At the r2SCAN level, Mg2B in R-3m shows a Vzz(B) of 1.67 ×10²¹ V/m², an EFG asymmetry (B) of 0.00, a modulus of the boron nuclear quadrupole coupling e²Qq/h of 1.64 MHz and a highest nuclear quadrupole resonance frequency of boron of 0.820 MHz.
At the r2SCAN level, Y6PdZn in I4/mmm shows a Vzz(Pd) of 2.50 ×10²¹ V/m², an EFG asymmetry (Pd) of 0.03, a modulus of the palladium nuclear quadrupole coupling e²Qq/h of 39.9 MHz, a highest nuclear quadrupole resonance frequency of palladium of 12.0 MHz, a Vzz(Zn) of -1.74 ×10²¹ V/m² and an EFG asymmetry (Zn) of 0.09.
According to r2SCAN, Mg3CoPd2In3 in P-62m has a Vzz(Mg) of -0.57 ×10²¹ V/m², an EFG asymmetry (Mg) of 0.65, a modulus of the magnesium nuclear quadrupole coupling e²Qq/h of 2.73 MHz, a highest nuclear quadrupole resonance frequency of magnesium of 0.766 MHz, a Vzz(Co) of 7.40 ×10²¹ V/m² and an EFG asymmetry (Co) of 0.12.
At the r2SCAN level, Zr3CuZn8 in R3m shows a Vzz(Cu) of -0.11 ×10²¹ V/m², an EFG asymmetry (Cu) of 0.00, a modulus of the copper nuclear quadrupole coupling e²Qq/h of 0.611 MHz and a highest nuclear quadrupole resonance frequency of copper of 0.305 MHz.